Calculated properties

| Compound | Symmetry | System | Method | Remark | Result |
|---|---|---|---|---|---|
| Sn₃PbSi₂ (tin lead silicide) | #44 | +3.6% biaxial strain in the (100) plane | PET-OMat-S (machine-learned potential) | - | lowest q = 0 optical phonon frequency ν_opt (minus sign if imaginary) 37.07 cm-1 |
| Sr₂YAg₅S₆ (strontium yttrium silver sulfide) | #12 | Sr-site vacancy | DFT-HSE06 | further charges may be stable | trap level Et − Ev (0/-2) 0.34 eV; trap depth Ec − Et (0/-2) 1.95 eV |